Simulation summary

Ge1 Te1 Ti1 [P4/nmm] | r2SCAN+rVV10 | ρλ product along the least favorable axis: 145 ×10⁻¹⁶ Ω m²